Calculated properties

formula  symmetry  functional  remark  result
AgZn2InO4  I-42m  r2SCAN meta-GGA  -  unit cell volume 220.2 Å³; number of atoms in the cell 16
Mn3SnAs  P-4m2  MACE-MPA-0 (machine-learned potential)  doubtful: it relaxed to a cell whose proportions differ from the given one's by over 8%  unit cell volume (Z = 1) 99.15 Å³
BaSc(BO3)(CO3)  R3c  GGA-PBE  -  unit cell volume (hexagonal axes, 60 atoms) 799.2 Å³; volume per atom 13.32 Å³
ZrAu6In  Pmm2  r2SCAN meta-GGA  -  unit cell volume 146.6 Å³; number of atoms in the cell 8; volume per atom 18.32 Å³
Sn2Ge5C  Pm  GFN1-xTB (tight binding)  -  unit cell volume (Z = 1) 175.9 Å³
WTiAl10  P312  EAM (force field)  -  unit cell volume (12 atoms) 204.2 Å³
Sc2HfNiCu2Al3  Amm2  GGA-PBEsol  -  unit cell volume 285.9 Å³; number of formula units Z 2
PbGeSi2O8  Immm  DFT-LDA  -  unit cell volume 227.9 Å³; number of atoms in the cell 24
C14H24N2O16S2  P-1  r²SCAN+rVV10  -  unit cell volume (58 atoms) 519.1 Å³
PbHfF6  Fm-3m  r2SCAN meta-GGA  -  unit cell volume 709.4 Å³; number of formula units Z 4
Na5AuO4  C2/m  r2SCAN meta-GGA  -  unit cell volume (Z = 2) 290.8 Å³
Y2AuN  Cmcm  r2SCAN meta-GGA  -  unit cell volume 303.8 Å³; number of atoms in the cell 16
Pt2AuCu  P4/mmm  r2SCAN meta-GGA  -  unit cell volume 59.59 Å³; number of atoms in the cell 4
InAlPAs  R3m  PET-MAD-S 1.6+D3(BJ) (machine-learned potential)  -  unit cell volume (hexagonal axes) 287.2 Å³; number of atoms in the cell 12
TiMoB4  P6/mmm  r2SCAN meta-GGA  -  unit cell volume (Z = 1) 51.48 Å³
B1 lithium hydride  -  AM05  -  unit cell volume 64.24 Å³; number of formula units Z 4
La6Ga5Al  Immm  r2SCAN meta-GGA  -  unit cell volume 648.2 Å³; number of atoms in the cell 24; volume per atom 27.01 Å³
Mg2Al2Se3Te2  P-3m1  vdW-DF  -  unit cell volume 255.0 Å³; number of atoms in the cell 9; volume per atom 28.33 Å³
rock-salt LiCl  Fm-3m  SCAN  -  unit cell volume 133.5 Å³; number of atoms in the cell 8
Gd12Al12O35  Pm  r2SCAN meta-GGA  -  unit cell volume (59 atoms) 620.7 Å³
Ti3Sb  Cmcm  GGA-PBE  -  unit cell volume 284.8 Å³; number of formula units Z 4
Mg2CdHgSe4  I-4  SevenNet-0 (machine-learned potential)  -  unit cell volume 459.0 Å³; number of formula units Z 2
NaNiAs  P4/nmm  GGA-PBEsol  -  unit cell volume (Z = 2) 105.7 Å³
LiAl(CN2)2  R-3m  r2SCAN meta-GGA  -  unit cell volume (hexagonal axes) 233.8 Å³; number of atoms in the cell 24